Rh2CoAl3 (P4/mmm) by HSE06 → conventional cell volume (6 atoms) 76.35 Å³, volume per atom 12.73 Å³
Ni3Pd5Ag2Cu2In4 (Cm) by PBEsol → unit cell volume 475.6 Å³, number of formula units Z 2, volume per atom 14.86 Å³
Li2YInO4 (I-4m2) by PBE → volume of the conventional unit cell 195.5 Å³, number of atoms in the cell 16
Mn2Ti3W(PO4)6 (R3) by r2SCAN+U → cell volume V (hexagonal axes, 108 atoms) 1365 Å³
Li2AcAlS4 (I-42m) by r2SCAN → cell volume V (Z = 2) 336.0 Å³
BiAl2O5 (Pnma) by r2SCAN+rVV10 → volume of the unit cell 676.5 Å³, number of atoms in the cell 64
cubic BaZrO3 (Pm-3m) by r2SCAN → volume of the conventional unit cell 74.36 Å³, number of atoms in the cell 5
Tl8PbSnTe6 (I4/m) by r2SCAN+rVV10 → conventional cell volume 1024 Å³, number of formula units Z 2
Ti3VO8 (C222) by PBEsol → conventional cell volume (24 atoms) 267.9 Å³
Hf2Pd (I4/mmm) by PET-MAD-S 1.6 (machine-learned potential) → unit cell volume (6 atoms) 115.5 Å³
apatite-type Ba5V3O12Cl by r2SCAN+U → unit-cell volume 752.6 Å³, number of atoms in the cell 42
Al4As3P (P-43m) by GFN1-xTB (tight binding) → cell volume 172.4 Å³, number of formula units Z 1